MgIrSn4 (space group I4/mcm) by DFT (r2SCAN) → reflectance at a wavelength of 450 nm 58 %, reflectance at a wavelength of 550 nm 60 %, reflectance at a wavelength of 633 nm 61 %, reflectance at a wavelength of 650 nm 61 %
Zr2MoGe6 (space group C222) by DFT (r2SCAN) → reflectance at a wavelength of 450 nm 56 %, reflectance at a wavelength of 550 nm 57 %, reflectance at a wavelength of 633 nm 55 %, reflectance at a wavelength of 650 nm 55 %
HfZrZn (space group I4mm) by DFT (r2SCAN) → reflectance at a wavelength of 450 nm 53 %, reflectance at a wavelength of 550 nm 53 %, reflectance at a wavelength of 633 nm 56 %, reflectance at a wavelength of 650 nm 55 %
ZrPt2Zn2 (space group P2_1/m) by DFT (r2SCAN) → reflectance at a wavelength of 450 nm 48 %, reflectance at a wavelength of 550 nm 47 %, reflectance at a wavelength of 633 nm 51 %, reflectance at a wavelength of 650 nm 51 %
Hf4InGe7 (space group I-4m2) by DFT (r2SCAN) → reflectance at a wavelength of 450 nm 56 %, reflectance at a wavelength of 550 nm 57 %, reflectance at a wavelength of 633 nm 58 %, reflectance at a wavelength of 650 nm 58 %
Ba2Zr2O5 (space group P4/mmm) by DFT (r2SCAN) → reflectance at a wavelength of 450 nm 13 %, reflectance at a wavelength of 550 nm 11 %, reflectance at a wavelength of 633 nm 13 %, reflectance at a wavelength of 650 nm 13 %
ScAu5 (space group C2/m) by DFT (r2SCAN) → reflectance at a wavelength of 450 nm 46 %, reflectance at a wavelength of 550 nm 47 %, reflectance at a wavelength of 633 nm 58 %, reflectance at a wavelength of 650 nm 58 %
Mg14ZnAlO16 (space group Pmmm) by DFT (r2SCAN) → reflectance at a wavelength of 450 nm 4 %, reflectance at a wavelength of 550 nm 3 %, reflectance at a wavelength of 633 nm 19 %, reflectance at a wavelength of 650 nm 20 %
Al8BC5 (space group R-3m) by DFT (r2SCAN) → reflectance at a wavelength of 450 nm 21 %, reflectance at a wavelength of 550 nm 15 %, reflectance at a wavelength of 633 nm 12 %, reflectance at a wavelength of 650 nm 12 %
MnCo3 (space group Immm) by DFT (r2SCAN) → reflectance at a wavelength of 450 nm 55 %, reflectance at a wavelength of 550 nm 58 %, reflectance at a wavelength of 633 nm 55 %, reflectance at a wavelength of 650 nm 55 %
Sc2PdGa3 (space group Fmmm) by DFT (r2SCAN) → reflectance at a wavelength of 450 nm 45 %, reflectance at a wavelength of 550 nm 49 %, reflectance at a wavelength of 633 nm 55 %, reflectance at a wavelength of 650 nm 56 %
MgPdPt3 (space group P2_1/m) by DFT (r2SCAN) → reflectance at a wavelength of 450 nm 63 %, reflectance at a wavelength of 550 nm 65 %, reflectance at a wavelength of 633 nm 66 %, reflectance at a wavelength of 650 nm 65 %
half-Heusler MgNiBi by DFT (r2SCAN) → reflectance at a wavelength of 450 nm 52 %, reflectance at a wavelength of 550 nm 28 %, reflectance at a wavelength of 633 nm 27 %, reflectance at a wavelength of 650 nm 36 %
Zr2Fe2Al (space group Cmmm) by DFT (r2SCAN) → reflectance at a wavelength of 450 nm 53 %, reflectance at a wavelength of 550 nm 60 %, reflectance at a wavelength of 633 nm 58 %, reflectance at a wavelength of 650 nm 58 %
LaPtZn4 (space group Pmma) by DFT (r2SCAN) → reflectance at a wavelength of 450 nm 53 %, reflectance at a wavelength of 550 nm 56 %, reflectance at a wavelength of 633 nm 53 %, reflectance at a wavelength of 650 nm 54 %
Ba3Nb2O7 (space group Cmmm) by r²SCAN+rVV10 → reflectance at a wavelength of 450 nm 7 %, reflectance at a wavelength of 550 nm 2 %, reflectance at a wavelength of 633 nm 26 %, reflectance at a wavelength of 650 nm 35 %
YNb6Sn6 (space group P6/mmm) by DFT (r2SCAN) → reflectance at a wavelength of 450 nm 46 %, reflectance at a wavelength of 550 nm 48 %, reflectance at a wavelength of 633 nm 51 %, reflectance at a wavelength of 650 nm 52 %
Sc2Mg2InGa (space group P-6m2) by DFT (r2SCAN) → reflectance at a wavelength of 450 nm 43 %, reflectance at a wavelength of 550 nm 42 %, reflectance at a wavelength of 633 nm 53 %, reflectance at a wavelength of 650 nm 55 %
Ti4IrC2 (space group Cmcm) by DFT (r2SCAN) → reflectance at a wavelength of 450 nm 49 %, reflectance at a wavelength of 550 nm 49 %, reflectance at a wavelength of 633 nm 52 %, reflectance at a wavelength of 650 nm 53 %
Ca2Pt4CuP3 (space group P-4m2) by DFT (r2SCAN) → reflectance at a wavelength of 450 nm 45 %, reflectance at a wavelength of 550 nm 46 %, reflectance at a wavelength of 633 nm 46 %, reflectance at a wavelength of 650 nm 46 %
ErNiGe2 (space group Immm) by DFT (r2SCAN) → reflectance at a wavelength of 450 nm 46 %, reflectance at a wavelength of 550 nm 51 %, reflectance at a wavelength of 633 nm 50 %, reflectance at a wavelength of 650 nm 50 %
Y6ZnSe3S2 (space group C2/m) by DFT (r2SCAN) → reflectance at a wavelength of 450 nm 28 %, reflectance at a wavelength of 550 nm 37 %, reflectance at a wavelength of 633 nm 43 %, reflectance at a wavelength of 650 nm 44 %
Y2RhPt (space group Pmc2_1) by DFT (r2SCAN) → reflectance at a wavelength of 450 nm 52 %, reflectance at a wavelength of 550 nm 50 %, reflectance at a wavelength of 633 nm 54 %, reflectance at a wavelength of 650 nm 54 %
BaSn2 (space group I41/amd) by DFT (r2SCAN) → reflectance at a wavelength of 450 nm 41 %, reflectance at a wavelength of 550 nm 39 %, reflectance at a wavelength of 633 nm 39 %, reflectance at a wavelength of 650 nm 42 %